| crystal | space group | method | remark | result |
|---|---|---|---|---|
| C₄H₁₂Br₄CuN₂ | C2/c | r2SCAN+D4 | - | cell volume V (Z = 4) 1118 Å³; volume per atom 12.15 Å³ |
| CIN | Pmmn | SevenNet-l3i5+D3(BJ) (machine-learned potential) | doubtful: it relaxed to a cell whose proportions differ from the given one's by over 8% | volume of the conventional unit cell (Z = 2) 156.0 Å³; volume per atom 26.00 Å³ |
| Ta₃Nb₂VN₃ | Cm | MACE-MPA-0 (machine-learned potential) | - | volume of the unit cell (18 atoms) 237.7 Å³ |
| SrBi₃Te₄ | Pm-3m | r2SCAN+rVV10 | - | unit cell volume 273.6 Å³; number of formula units Z 1 |
| K₂FeO₄ | Pnma | r2SCAN+U | - | unit-cell volume (Z = 4) 454.4 Å³; volume per atom 16.23 Å³ |
| Ba21Bi8Br18 | Fm-3m | r²SCAN | - | unit cell volume 9112 Å³; number of atoms in the cell 188 |
| TiIr₂NiSi₄ | Pm | r2SCAN+rVV10 | - | cell volume 111.3 Å³; number of formula units Z 1; volume per atom 13.91 Å³ |
| Gd₂Au₂GaBi | P-6m2 | PET-OMat-S (machine-learned potential) | - | cell volume (6 atoms) 145.9 Å³ |
| YSc3Cu4 | Im-3m | r²SCAN | - | volume of the conventional unit cell (16 atoms) 286.4 Å³ |
| In5Cu | P-3m1 | optB88-vdW | - | unit cell volume 149.2 Å³; number of atoms in the cell 6 |
| CdMnSe₂ | R3m | PW91 | - | conventional cell volume (hexagonal axes) 331.9 Å³; number of formula units Z 3 |
| Pb₃Cd₅S₈ | P3m1 | GGA-PBEsol | - | unit-cell volume 447.2 Å³; number of formula units Z 1 |
| Ti₄C | Pmn2₁ | r²SCAN | - | unit cell volume 596.4 Å³; number of formula units Z 8 |
| Cd2HgZn2S5 | R3m | Stillinger-Weber (force field) | - | unit cell volume (hexagonal axes) 681.5 Å³; number of formula units Z 3 |
| Lu2Ge2O7 | C2/m | r²SCAN | - | conventional cell volume (Z = 2) 300.6 Å³ |
| Sc₂MnO₃S | P-6m2 | PET-OMat-S (machine-learned potential) | doubtful: it relaxed to a cell whose proportions differ from the given one's by over 8% | volume of the unit cell (Z = 1) 124.4 Å³ |
| YbAgBi | P6₃mc | MACE-MPA-0 (machine-learned potential) | - | unit cell volume 158.7 Å³; number of atoms in the cell 6 |
| SrMgFe₂ | I4/mmm | r²SCAN | - | cell volume (32 atoms) 797.1 Å³ |
| TiSi2O6 | C2/c | GGA-PBE | - | cell volume V (Z = 4) 434.3 Å³ |
| Hf₂VAu | P4/mmm | r²SCAN | - | unit cell volume (4 atoms) 73.65 Å³; volume per atom 18.41 Å³ |
| Na₂HgSiSe₄ | I-4 | r2SCANh | - | conventional cell volume (Z = 2) 447.4 Å³; volume per atom 27.96 Å³ |
| ScAgCu₂F₈ | I-4 | r²SCAN | - | unit cell volume 292.7 Å³; number of formula units Z 2; volume per atom 12.20 Å³ |
| Pd₄S | P-42₁c | r²SCAN | - | volume of the unit cell 149.4 Å³; number of formula units Z 2 |
| Ta5Co | C2/m | PET-OMat-S (machine-learned potential) | - | unit cell volume (12 atoms) 203.8 Å³; volume per atom 16.98 Å³ |
| Sr2TiCrTe6 | P-3m1 | GGA-PBEsol | - | unit-cell volume 289.2 Å³; number of formula units Z 1 |
| Mn₄RhPt | F-43m | GGA-PBEsol | not the ground state | cell volume 282.9 Å³; number of atoms in the cell 24; volume per atom 11.79 Å³ |
| RuCoPdSi₆ | Imm2 | GGA-PBEsol | - | unit cell volume (Z = 2) 255.1 Å³; volume per atom 14.17 Å³ |
| Ti₂IrCo₂PtAl₂ | P-4m2 | r²SCAN | - | unit cell volume 109.7 Å³; number of atoms in the cell 8 |
| Fe₂CoPd | P4/mmm | SevenNet-0 (machine-learned potential) | - | volume of the conventional unit cell 50.99 Å³; number of atoms in the cell 4 |
| CoAg7 | Fmmm | EAM (force field) | - | cell volume V (Z = 4) 523.8 Å³ |
| MgPbSnSe₃ | P3m1 | GGA-PBEsol | - | cell volume V 151.0 Å³; number of formula units Z 1 |
| MgZn₃S₂Se₂ | Pmm2 | r²SCAN | - | cell volume 175.2 Å³; number of atoms in the cell 8 |